{"compound": "Ni2Co3Pd2", "space_group": "R3m", "method": "DFT (PBEsol)", "unit cell volume (hexagonal axes) [Å³]": 248.3, "number of formula units Z": 3}
{"compound": "NiTaP2", "space_group": "Pnma", "method": "DFT (r2SCAN)", "volume of the conventional unit cell (Z = 4) [Å³]": 218.2}
{"compound": "Sn2ZrS2Se4", "space_group": "Cm", "method": "HSE06+D3", "unit cell volume [Å³]": 463.4, "number of atoms in the cell": 18}
{"compound": "Sc2LaN3", "space_group": "P1", "method": "DFT (r2SCAN)", "conventional cell volume (Z = 12) [Å³]": 1012}